Crystal, Space group, Functional, Remark, Net magnetic moment [μB/formula unit]
wurtzite GaP, P63mc, hybrid DFT (HSE06), -, 0.00
FeSe, P63mc, rev-vdW-DF2, another spin order may be lower, 1.23
Ti2N2ICl, Pmm2, DFT (r2SCAN), -, 0.00
Au1 Pb1 Pd1 Tl1, P3m1, DFT (PBEsol), -, 0.00
Bi1 Te3 Y1, R3m, r2SCAN+D4, -, 0.00
hexagonal MnPtGa, P63/mmc, DFT (r2SCAN), -, 4.06
Fe2 Sb4 Zr9, P4/mbm, DFT (PBE), -, 0.00
Ag2 Fe5 Na6 O10, P1, DFT (r2SCAN), another spin order may be lower, 2.00
In2 Mn1 Sn1 Te4, I-42m, LAK, -, 0.00
Ge2 Rh1 Tm3, Pnma, DFT (r2SCAN), 4f moments left out; the magnetic order is undecided, 0.31
Al1 In2 O6 Ti1, R3, r2SCAN-L, another spin order may be lower, 0.90
Ga3 Pt1 Sc4, Amm2, revTPSS, -, 0.00